DFT results

| Compound | Space group | Method | Largest shear thickness coupling k2 [%] | Largest clamped film e31f [C/m²] | Largest harvesting figure [GPa] |
|---|---|---|---|---|---|
| BiTeO<sub>4</sub> | No. 9 | DFT (r2SCAN) | 24.1 | 3.99 | 40.9 |
| LuYO3 | C2 | DFT (r2SCAN) | 0.0 | 0.04 | 0.01 |
| BaGa<sub>12</sub>O<sub>19</sub> | No. 186 | DFT (r2SCAN) | 1.0 | 0.33 | 0.92 |
| K<sub>3</sub>VO<sub>2</sub>(SO<sub>4</sub>)<sub>2</sub> | No. 4 | DFT (r2SCAN) | 4.4 | 0.15 | 0.42 |
| Nd3AgSiS7 | P63 | DFT (r2SCAN) | 3.1 | 0.58 | 2.5 |
| Ba<sub>4</sub>Sb<sub>2</sub>O | No. 107 | r2SCAN+rVV10 and r2SCAN | 2.6 | 0.37 | 0.8 |
| As<sub>2</sub>Te<sub>2</sub>O<sub>9</sub> | No. 9 | DFT (r2SCAN) | 2.8 | 0.54 | 1.9 |
| FeTa<sub>2</sub>S<sub>6</sub> | No. 8 | r2SCAN+rVV10 and r2SCAN | 3.4 | 0.79 | 3.8 |
| Sr2ZnSbAs | Cmc21 | r2SCAN+rVV10 and r2SCAN | 1.6 | 0.43 | 1.2 |
| CuIn5Se8 | P-42m | r2SCAN+rVV10 and r2SCAN | 2.7 | 0.27 | 0.69 |
| Mg<sub>2</sub>InNbO<sub>6</sub> | No. 146 | DFT (r2SCAN) | 8.1 | 1.13 | 8.6 |
| CsIn<sub>3</sub> | No. 119 | DFT (r2SCAN) | 0.5 | 0.20 | 0.12 |